Simulation summary

W2Se3S (P-6m2)
functional: DFT-r2SCAN
remark: signs depend on the cell's orientation
NLO coefficient d22: -8.41 pm/V

Y3VO7 (C2221)
functional: DFT-r2SCAN
remark: signs depend on the cell's orientation
NLO coefficient d14: 0.93 pm/V

CaTi2O2(PO4)2 (Fdd2)
functional: DFT-r2SCAN
remark: signs depend on the cell's orientation
NLO coefficient d33: 9.99 pm/V
NLO coefficient d31: 9.13 pm/V
NLO coefficient d32: 1.51 pm/V

ZrP2Se6 (R3)
functional: DFT-r2SCAN
remark: signs depend on the cell's orientation
NLO coefficient d22: 5.71 pm/V
NLO coefficient d33: 1.60 pm/V
NLO coefficient d11: 1.53 pm/V
NLO coefficient d31: -1.38 pm/V